{"compound": "tetragonal Ba₂Mg₂Bi₂O", "space_group": "I4/mmm", "method": "r2SCAN+rVV10", "bulk modulus [GPa]": 41}
{"compound": "orthorhombic MoGaGe", "space_group": "Fdd2", "method": "r2SCAN", "bulk modulus [GPa]": 173}
{"compound": "CdMgS2", "space_group": "P3m1", "method": "PBEsol", "bulk modulus [GPa]": 60}
{"compound": "rock-salt zirconium nitride", "space_group": "Fm3̄m", "system": "at 10 GPa", "method": "PBEsol", "bulk modulus [GPa]": 313, "observed": "ZrN (Fm-3m) at ambient pressure: bulk modulus 248 GPa"}
{"compound": "tetragonal YAg₂", "space_group": "I4/mmm", "method": "PET-OMAD-S (machine-learned potential)", "bulk modulus [GPa]": 83}
{"compound": "tetragonal HgZn₂SSe₂", "space_group": "I4̄m2", "method": "PBEsol", "bulk modulus [GPa]": 64}
{"compound": "trigonal CsAu₃Se₂", "space_group": "P3̄m1", "method": "PBEsol", "bulk modulus [GPa]": 13}
{"compound": "trigonal Ti₃O₂N₂H", "space_group": "P3̄m1", "method": "PBE", "bulk modulus [GPa]": 230}